Simulation summary

| formula | symmetry | case | theory | change of the net moment by a vacancy [μB] |
|---|---|---|---|---|
| orthorhombic ScTiN | Cmmm | neutral N vacancy ($\mathrm{V_{N}}$) | r2SCAN meta-GGA | 0.00 |